DFT results

According to HSE06, the (100) surface of Nb7Mo in I4/mmm (11.5 Å film) has a calculated bandgap energy of 0.0 eV.
At the r2SCAN+rVV10 level, black P shows a percent a-axis strain at 1% volumetric strain of 0.02, a per cent change in b-axis length for a unit-cell volume change of 1 per cent of 0.55 and a percent c-axis strain at 1% volumetric strain of 0.43.
At the r2SCAN level, the (001) facet of Mo8 Ta1 W2 in C2/m, No. 12 (film thickness 11.9 Å) shows an electron work function of 4.0 eV.
At the r2SCAN+rVV10 with HSE06 band edges level, an interstitial H atom in Ag2 S2 Se1 Sn1 in Cmc2_1, No. 36 (in the growth regime where the defect forms most readily) (remark: further charges may be stable) shows a defect formation energy with E_F halfway between the VBM and CBM of 0.87 eV.
According to r2SCAN, As1 C1 Cr3 in Cmcm, No. 63 has a C11 of 220 GPa, a C12 of 67.8 GPa, a C13 of 74.0 GPa, a C22 of 159 GPa, a C23 of 54.7 GPa and a C33 of 246 GPa.
At the r2SCAN+U level, F2 Mn3 O4 Si1 in Pnma, No. 62 shows an electron m* (∥ b) of 0.45 m_e, an effective mass of electrons along the crystallographic c axis of 0.45 m_e and an a-axis electron effective mass of 0.46 m_e.
At the HSE06 level, Tl8HfMo6O24 in C2/m shows a calculated E_g (direct) of 4.41 eV, a calculated band gap in the presence of spin-orbit coupling of 4.27 eV and a calculated smallest same-k valence-to-conduction gap with SOC of 4.27 eV.
According to MPB, on r2SCAN+rVV10 with the gap of HSE06, Ag2HgSiSe3S in Pmn21 has a smallest centre-to-centre separation of a waveguide pair at λ = 1550 nm of 1400 nm.
At the HSE06 level, OsAgO4 in I-4 shows a magnetization M of 0.2 μB/atom.
At the r2SCAN with HSE06 band edges level, a F-for-O substitution in Ag1 Bi3 O10 P2 in P1, No. 1 (1a site (0.82, 0.35, 0.01), in equilibrium with the host's decomposition products) shows a defect formation energy with E_F halfway between the VBM and CBM of 0.96 eV.
According to HSE06, the (110) facet of ordered Cd0.125Zn0.875Se in F-43m, No. 216 (terminated by Se over Zn4Se2, from the bulk band edges) has an E_vac − E_VBM of 6.3 eV.
According to HSEsol, Ca1 La1 S2 in P4/mmm, No. 123 has a N(E) within ~0.2 eV of E_F of 0.241 states/eV per atom and a mean Fermi velocity ⟨v_F⟩ of 9.812 10⁵ m/s.
At the r2SCAN level, Cl6 Hg1 Rb1 Tl1 in P312, No. 149 (remark: doubtful) shows a direction-averaged hole mass m_h (harmonic mean) of 4.235 m_e.
According to r2SCAN with HSE06's shift, amorphous Ti0.68Zn0.18Ta0.08Al0.06O1.83 (remark: a learned potential made the glass) has a calculated E_g (Tauc) of 4.109 eV and a refractive index at 633 nm of 2.302.
According to r2SCAN, Mg3N2 in Ia-3 has an E_form of -0.9 eV/atom. When Mg3N2 (Ia-3) is measured, the formation enthalpy is -461.2 kJ/mol (298 K).
At the MACE-MPA-0 (machine-learned potential) level, Al1 Cu2 Ga1 Te4 in I-4, No. 82 shows a min. optical phonon freq. at Γ (imag. as negative) of 59.58 cm-1.
According to HSE06, Cd4 S3 Te3 Zn2 in P1, No. 1 has a calculated widest DOS gap near the Fermi level E_F of 0.996 eV and a calculated HOMO-LUMO gap of 0.996 eV.
According to r2SCAN+rVV10, Cr1 Te2 Y6 in P-62m, No. 189 has an average Y Bader charge of 1.06 e, an average Cr Bader charge of -2.67 e and an average Te Bader charge of -1.84 e.
At the r2SCAN with HSE06 band edges level, an Al-for-Ge substitution in Ge2 K2 O7 Zr1 in C2/c, No. 15 (remark: further charges may be stable) shows a (0/-) defect level above the top of the valence band of 1.89 eV and a (0/-) defect level below the bottom of the conduction band of 4.05 eV.
According to r2SCAN, Ti3Rh2In3 in P-62m has a plasma frequency of 2.5 eV, a r.m.s. band velocity at the Fermi level of 0.33 ×10⁶ m/s, an ω_log of 18 meV, an α²F(ω)/ω-weighted RMS phonon energy of 20 meV, an EPC constant λ × second moment of the phonon energy ⟨ω²⟩ of 110 meV² and a phonon energy at which the cumulative electron-phonon coupling λ(ω) reaches half its total of 20 meV.
At the PET-OMAD-S (machine-learned potential) level, In2GaAlSb4 in P3m1 shows an E_form of -0.1 eV/atom.
At the r2SCAN shifted to the HSE06 gap level, Ca1 Na1 O6 Ta1 Ti1 in Pc, No. 7 shows an optical absorption edge at 1 μm⁻¹ (direct transitions only) of 4.22 eV, a calculated energy difference ΔE (absorption onset minus band gap) of 0.14 eV, an optical absorption edge at 10 μm⁻¹ (direct transitions only) of 4.52 eV, an α_direct at λ = 589 nm of 0.00 per μm and an ideal solar conversion efficiency of a 0.5 micron thick PV cell without phonon-assisted absorption of 0.0 %.
At the HSE06 + SOC level, electrons in La3 O7 Ta1 in Cmmm, No. 65 shows a maximum PF/τ at 300 K of 13 ×10¹⁰ W/(m K² s), a maximum PF/τ at 600 K of 25 ×10¹⁰ W/(m K² s) and a maximum PF/τ at 900 K of 40 ×10¹⁰ W/(m K² s).
At the r2SCAN level, the (100) facet of Ca2 In1 in Pnma, No. 62 shows a surface energy γ of 0.6 J m-2.
According to r2SCAN, the (110) facet of Cu2 Zn1 Zr1 in Fm-3m, No. 225 (terminated by Cu2 Zn1 Zr1 over Cu2 Zn1 Zr1) has an electron work function of 4.0 eV.
According to r2SCAN+rVV10, CsLiLaCl5 in C2/c has an occupied Cl 3p band centre relative to the VBM of -0.80 eV.
According to r2SCAN, L10 CoPt in P4/mmm, No. 123 has a min. optical phonon freq. at Γ (imag. as negative) of 156.3 cm-1.
According to HSE06, the H–Y complex (H_i–Y_Zr) in zircon-type ZrSiO4 has a pair binding energy (Fermi energy at the valence band edge, isolated defects minus complex) of 0.14 eV, a pair binding energy (Fermi energy at mid-gap, isolated defects minus complex) of 0.46 eV, a pair binding energy (Fermi level at the host's own trapped electron's level, isolated defects minus complex) of -0.23 eV and a pair binding energy (neutral defects, isolated defects minus complex) of 5.99 eV.
According to r2SCAN, fluorite CdF2 in Fm-3m has a band center of the strongest IR absorption of 224 cm-1, an integrated intensity of the strongest infrared absorption band of 615 km/mol, a total IR intensity of 615 km/mol and a highest polar LO phonon frequency of 388 cm-1. As measured, CdF2 (Fm-3m) has a zone-centre LO phonon of 384 cm⁻¹ (fluorite, single crystal, 295 K).
At the r2SCAN level, Sr2Pt4Zn3In in P-4m2 shows a DOS(E_F) of 0.33 per eV per atom.
According to r2SCAN+U, Al1 O4 V1 Zn1 in Imma, No. 74 has an electron effective mass m* of 4.70 m_e.
At the r2SCAN+rVV10 level, C14H14AgClN4O6 in C2/c, No. 15 shows a first-neighbor distance r(Ag–N) of 2.18 Å.